DFT results

Ca3Ge2Si2 (space group C2/m) by r²SCAN -> N(EF) 0.25 per eV per atom
tetragonal AgAu3Y2 (space group P4mm, #99) by r²SCAN -> N(EF) 0.36 per eV per atom
tetragonal As2NbNi7 (space group I4/mmm, #139) by r²SCAN -> N(EF) 0.46 per eV per atom
monoclinic Al4Ba3Ga2 (space group C2/m, #12) by r²SCAN -> N(EF) 0.52 per eV per atom
PdAsSe4 (space group P2/m) by r2SCAN+rVV10 -> N(EF) 0.43 per eV per atom
tetragonal CoNi2Sc3 (space group P4/mmm, #123) by r²SCAN -> N(EF) 0.49 per eV per atom
MgTa3Ru4 (space group Pmmm) by r²SCAN -> N(EF) 0.37 per eV per atom
Zr4CBi2N (space group P-3m1) by r²SCAN -> N(EF) 0.46 per eV per atom
monoclinic Pd2RhSc8 (space group C2/m, #12) by r²SCAN -> N(EF) 0.87 per eV per atom
monoclinic IrPd2Sr8 (space group C2/m, #12) by r2SCAN+rVV10 -> N(EF) 0.55 per eV per atom
MgAu2Zn (space group Fm-3m) by r²SCAN -> N(EF) 0.24 per eV per atom
tetragonal BiIn3 (space group P4/mmm, #123) by r2SCAN+rVV10 -> N(EF) 0.51 per eV per atom
tetragonal CrFe2Rh9 (space group P4/mmm, #123) by r²SCAN -> N(EF) 0.82 per eV per atom
rhombohedral Os2Ti5 (space group R-3m, #166) by r²SCAN -> N(EF) 0.68 per eV per atom
rhombohedral Na4S8Sc3U (space group R-3m, #166) by r²SCAN -> N(EF) 0.088 per eV per atom
orthorhombic Bi2OSr3 (space group Pbam, #55) by r2SCAN+rVV10 -> N(EF) 0.050 per eV per atom
hexagonal AlAsC2Ta4 (space group P-6m2, #187) by r²SCAN -> N(EF) 0.32 per eV per atom
tetragonal MnO4Yb (space group I41/amd, #141) by r2SCAN+U -> N(EF) 0.26 per eV per atom
La2Ni3CuSb4 (space group P-4m2) by r²SCAN -> N(EF) 0.31 per eV per atom
monoclinic GePtY2 (space group P21/m, #11) by r²SCAN -> N(EF) 0.18 per eV per atom
Ga5Sn (space group Immm) by r²SCAN -> N(EF) 0.46 per eV per atom
Li2TaO3 (space group Immm) by r²SCAN -> N(EF) 0.18 per eV per atom
UNiB4 (space group I4/mmm) by r²SCAN -> N(EF) 0.49 per eV per atom
Ta3Pt (space group Pm-3n) by r²SCAN -> N(EF) 1.23 per eV per atom
cubic MoNb6Sn (space group Pm-3, #200) by r²SCAN -> N(EF) 0.63 per eV per atom
tetragonal Cr2Ir9Ni (space group P4/mmm, #123) by r²SCAN -> N(EF) 0.82 per eV per atom
monoclinic CuEuO6Se2 (space group C2/c, #15) by r2SCAN+U -> N(EF) 0.67 per eV per atom
cubic MgMn4Ta (space group F-43m, #216) by r²SCAN -> N(EF) 0.52 per eV per atom
orthorhombic AuLa2N (space group Pnma, #62) by r2SCAN+rVV10 -> N(EF) 0.47 per eV per atom
Ni14CuAs (space group Amm2) by r²SCAN -> N(EF) 1.10 per eV per atom
Y8PtP3Te4 (space group R-3m) by r2SCAN+rVV10 -> N(EF) 0.47 per eV per atom
trigonal NiSe2 (space group P-3m1, #164) by r2SCAN+rVV10 -> N(EF) 0.43 per eV per atom